rhombohedral LiIr₂Al₄ (R-3m, No. 166)
functional: DFT (r2SCAN)
Ep,mid/Ep,max of the three principal plasma energies: 1
fraction of incident solar radiation absorbed by a flat surface: 31 %
daylight transmittance at a film thickness of 10 nm: 43 %
localised surface plasmon Q factor (−ε1/ε2) for 800 nm light: 1.18
spectral reflectance at 800 nm: 78 %
polarization-dependent reflectance difference (800 nm): 9 points

vasilite (Pd₁₆S₇)
functional: DFT (r2SCAN)
Ep,mid/Ep,max of the three principal plasma energies: 1
fraction of incident solar radiation absorbed by a flat surface: 49 %
daylight transmittance at a film thickness of 10 nm: 34 %
localised surface plasmon Q factor (−ε1/ε2) for 633 nm light: 0.00
spectral reflectance at 633 nm: 45 %
polarization-dependent reflectance difference (633 nm): 0 points

Ca2Ni7P4 (Pmn21)
functional: DFT (r2SCAN)
Ep,mid/Ep,max of the three principal plasma energies: 0.61
fraction of incident solar radiation absorbed by a flat surface: 45 %
daylight transmittance at a film thickness of 10 nm: 34 %
localised surface plasmon Q factor (−ε1/ε2) for 633 nm light: 0.19
spectral reflectance at 633 nm: 55 %
polarization-dependent reflectance difference (633 nm): 7 points

Mg4AuGaSi (P4/mmm)
functional: DFT (r2SCAN)
Ep,mid/Ep,max of the three principal plasma energies: 1
fraction of incident solar radiation absorbed by a flat surface: 37 %
daylight transmittance at a film thickness of 10 nm: 18 %
localised surface plasmon Q factor (−ε1/ε2) for 300 nm light: 1.13
spectral reflectance at 300 nm: 68 %
polarization-dependent reflectance difference (300 nm): 8 points

tetragonal Fe₇Ga (I4/mmm, No. 139)
functional: r²SCAN+rVV10
Ep,mid/Ep,max of the three principal plasma energies: 1
fraction of incident solar radiation absorbed by a flat surface: 37 %
daylight transmittance at a film thickness of 10 nm: 27 %
localised surface plasmon Q factor (−ε1/ε2) for 633 nm light: 0.17
spectral reflectance at 633 nm: 53 %
polarization-dependent reflectance difference (633 nm): 2 points

tetragonal Ca₄AcIr (I4/m, No. 87)
functional: DFT (r2SCAN)
Ep,mid/Ep,max of the three principal plasma energies: 0.84
fraction of incident solar radiation absorbed by a flat surface: 39 %
daylight transmittance at a film thickness of 10 nm: 45 %
localised surface plasmon Q factor (−ε1/ε2) for 633 nm light: 0.54
spectral reflectance at 633 nm: 64 %
polarization-dependent reflectance difference (633 nm): 15 points

Na2Ca2Bi3 (I213)
functional: DFT (r2SCAN)
Ep,mid/Ep,max of the three principal plasma energies: 1
fraction of incident solar radiation absorbed by a flat surface: 54 %
daylight transmittance at a film thickness of 10 nm: 69 %
localised surface plasmon Q factor (−ε1/ε2) for 633 nm light: 0.40
spectral reflectance at 633 nm: 40 %
polarization-dependent reflectance difference (633 nm): 0 points

hexagonal Cs₆SiS₄ (P6₃mc, No. 186)
functional: r²SCAN+rVV10
Ep,mid/Ep,max of the three principal plasma energies: 1
fraction of incident solar radiation absorbed by a flat surface: 85 %
daylight transmittance at a film thickness of 10 nm: 86 %
localised surface plasmon Q factor (−ε1/ε2) for 633 nm light: 0.00
spectral reflectance at 633 nm: 10 %
polarization-dependent reflectance difference (633 nm): 3 points

cubic Ti₄Zn₂O (Fd-3m, No. 227)
functional: DFT (r2SCAN)
Ep,mid/Ep,max of the three principal plasma energies: 1
fraction of incident solar radiation absorbed by a flat surface: 44 %
daylight transmittance at a film thickness of 10 nm: 20 %
localised surface plasmon Q factor (−ε1/ε2) for 633 nm light: 0.00
spectral reflectance at 633 nm: 52 %
polarization-dependent reflectance difference (633 nm): 0 points

monoclinic FeCo₆ (C2/m, No. 12)
functional: DFT (r2SCAN)
Ep,mid/Ep,max of the three principal plasma energies: 0.99
fraction of incident solar radiation absorbed by a flat surface: 30 %
daylight transmittance at a film thickness of 10 nm: 29 %
localised surface plasmon Q factor (−ε1/ε2) for 633 nm light: 0.17
spectral reflectance at 633 nm: 48 %
polarization-dependent reflectance difference (633 nm): 2 points

GeMo2O6 (P42/mnm)
functional: r²SCAN+rVV10
remark: only rough, in a semimetal
Ep,mid/Ep,max of the three principal plasma energies: 1

Th3O2S3 (I4/mmm)
functional: DFT (r2SCAN)
Ep,mid/Ep,max of the three principal plasma energies: 1
fraction of incident solar radiation absorbed by a flat surface: 69 %
localised surface plasmon Q factor (−ε1/ε2) for 1064 nm light: 0.68
spectral reflectance at 1064 nm: 62 %
polarization-dependent reflectance difference (1064 nm): 21 points

La2CuSb4 (P-4m2)
functional: r²SCAN+rVV10
Ep,mid/Ep,max of the three principal plasma energies: 1
fraction of incident solar radiation absorbed by a flat surface: 46 %
daylight transmittance at a film thickness of 200 nm: 0.00 %
localised surface plasmon Q factor (−ε1/ε2) for 555 nm light: 0.00
spectral reflectance at 555 nm: 40 %
polarization-dependent reflectance difference (555 nm): 5 points